{"compound": "Cd2SiTe4", "space_group": "I-4", "method": "HSEsol", "net magnetic moment [μB per formula unit]": 0.00}
{"compound": "MoW16Sc15N48", "space_group": "P1", "method": "r²SCAN", "total spin moment [μB/formula unit]": 0.00}
{"compound": "Th2CuCH2", "space_group": "Immm", "method": "r²SCAN", "total spin moment [μB per formula unit]": 0.00}
{"compound": "CeHI2", "space_group": "P63/mmc", "method": "r2SCAN+D3(BJ)", "remark": "another spin order may be lower", "net magnetic moment [μB/formula unit]": 1.0}
{"compound": "lead sulfide (PbS)", "space_group": "P4/nmm", "method": "r2SCAN+rVV10", "net moment per formula unit [μB]": 0.00}
{"compound": "Mn3La5N8", "space_group": "Pmmm", "method": "r²SCAN", "magnetic moment per formula unit [μB]": 0.00}
{"compound": "CoNaF3", "space_group": "Cmcm", "method": "r2SCAN+U", "total spin moment [μB per formula unit]": 0.00}
{"compound": "Ta44VB90", "space_group": "C2/m", "method": "r²SCAN", "remark": "the magnetic order is undecided", "net moment per formula unit [μB]": 1.47}
{"compound": "Pb2HfTiO6", "space_group": "R3m", "method": "HSE06", "total spin moment per formula unit [μB]": 0.00}
{"compound": "Nb2HfO5", "space_group": "P-1", "method": "r²SCAN", "remark": "the magnetic order is undecided", "total spin moment [μB per formula unit]": 0.50}
{"compound": "CuV2O6", "space_group": "P-1", "method": "r²SCAN", "magnetic moment [μB/formula unit]": 1.00}
{"compound": "FeCrB2", "space_group": "Pmc21", "method": "PBEsol", "total spin moment [μB/formula unit]": 1.88}
{"compound": "D03 triiron silicide", "method": "HISS", "net magnetic moment [μB per formula unit]": 8.45}
{"compound": "NiZn18S18", "space_group": "P3m1", "method": "HSE06", "net magnetisation [μB per formula unit]": 0.00}
{"compound": "iron(III) fluoride (FeF3)", "space_group": "P63/mmc", "method": "r2SCAN+U", "net magnetisation [μB per formula unit]": 0.00}
{"compound": "lithium manganese sulfate (Li2Mn(SO4)2)", "space_group": "P21/c", "method": "r2SCAN+U", "magnetic moment [μB/formula unit]": 0.00}
{"compound": "Fe3Al", "space_group": "Fm-3m", "method": "LDA+SOC", "magnetic moment [μB/formula unit]": 5.36}
{"compound": "Ba4FeCuO4F4", "space_group": "Cmmm", "method": "PBEsol", "remark": "another spin order may be lower", "magnetic moment [μB per formula unit]": 3.01}
{"compound": "TiZnAl", "space_group": "Imma", "method": "r²SCAN", "magnetic moment [μB/formula unit]": 0.00}
{"compound": "CaMgCoNi3", "space_group": "R3m", "method": "PBEsol", "remark": "the magnetic order is undecided", "total magnetic moment per formula unit [μB]": 2.37}
{"compound": "triplite lithium copper fluorosulfate", "method": "r2SCAN+U", "magnetic moment [μB/formula unit]": 0.00}
{"compound": "SnIn4Ni18MgN6", "space_group": "C2/m", "method": "r²SCAN", "net magnetisation [μB per formula unit]": 0.00}
{"compound": "zinc-blende MnSe", "space_group": "F-43m", "method": "r2SCAN+rVV10", "magnetic moment [μB per formula unit]": 0.00}
{"compound": "MnSe5F", "space_group": "P1", "method": "rev-vdW-DF2", "remark": "another spin order may be lower", "total spin moment per formula unit [μB]": 4.73}